First-principles data

Within r2SCAN+rVV10, C<sub>6</sub>H<sub>10</sub>CuLi<sub>2</sub>O<sub>11</sub> in P-1 is found to have a saturation magnetization of 0.043 T.
Cr<sub>3</sub>MnCu<sub>2</sub>S<sub>8</sub> in Pmna was studied in DFT-r2SCAN, where its saturation magnetization equals 0.54 T and its spin polarization of the density of states at the Fermi level equals 80 %.
Y2ScAl2 in Immm was studied in DFT-r2SCAN, where its saturation magnetization equals 0.096 T and its spin polarization of the density of states at the Fermi level equals 56 %.
CuCo<sub>2</sub>Zr in P4/mmm was studied in DFT-r2SCAN, where its saturation magnetization equals 0.18 T and its spin polarization of the density of states at the Fermi level equals -84 %.
Cu3RhO6 in R3 was studied in DFT-r2SCAN, where its saturation magnetization equals 0.24 T.
Within DFT-r2SCAN, PuSc<sub>2</sub>MnO<sub>8</sub> in Cmmm is found to have a saturation magnetization of 0.41 T.
Within DFT-r2SCAN, Ta2MnRh9 in P4/mmm is found to have a saturation magnetization of 0.22 T and a spin polarization of the density of states at the Fermi level of 23 %.
Within r2SCAN+rVV10, La4NiCl5 in Immm is found to have a saturation magnetization of 0.061 T and a spin polarization of the density of states at the Fermi level of 33 %.
CrP<sub>2</sub>O<sub>8</sub> in C2/c was studied in DFT-r2SCAN, where its saturation magnetization equals 0.17 T.
NpUO<sub>4</sub> in R-3m was studied in r2SCAN+U, where its saturation magnetization equals 0.72 T.
Within DFT-r2SCAN, RbEuS<sub>2</sub>O<sub>8</sub> in C2/c is found to have a saturation magnetization of 0.41 T.
Within DFT-r2SCAN, AlMgBa<sub>2</sub>Si<sub>2</sub> in Ibam is found to have a saturation magnetization of 0.048 T and a spin polarization of the density of states at the Fermi level of 70 %.
Within DFT-r2SCAN, Pd<sub>3</sub>EuBa<sub>4</sub>O<sub>12</sub> in C2/m is found to have a saturation magnetization of 0.20 T and a spin polarization of the density of states at the Fermi level of 95 %.
WNi5Pt6 in Immm was studied in DFT-r2SCAN, where its saturation magnetization equals 0.14 T and its spin polarization of the density of states at the Fermi level equals -26 %.
Within DFT-r2SCAN, La6SbO12 in R-3 is found to have a saturation magnetization of 0.038 T and a spin polarization of the density of states at the Fermi level of -95 %.
Ti3SnO in Pm-3m was studied in DFT-r2SCAN, where its saturation magnetization equals 0.52 T and its spin polarization of the density of states at the Fermi level equals -9 %.